DFT results

* Mn2PtNi6 (C2/m): SevenNet-0 (machine-learned potential) volume of the unit cell 212.2 Å³, number of atoms in the cell 18
* Be3ZnSSe3 (No. 160): r2SCAN+rVV10 unit cell volume (hexagonal axes) 423.0 Å³, number of formula units Z 3
* GeSiO4 (No. 150): r2SCAN unit-cell volume (12 atoms) 200.5 Å³, volume per atom 16.71 Å³
* Cs4SnS4 (No. 215): PET-OMat-S (machine-learned potential) unit cell volume (Z = 1) 362.3 Å³
* Co3Si5 (Cmcm): r2SCAN unit cell volume (Z = 4) 382.1 Å³
* Mg2Pd2Ga3 (No. 12): PBEsol unit-cell volume (Z = 2) 235.3 Å³
* NaMnVF6 (P42nm): CHGNet 0.3.0 (machine-learned potential) conventional cell volume (Z = 2) 242.2 Å³
* In4Co (I4/mmm): r2SCAN cell volume 218.3 Å³, number of formula units Z 2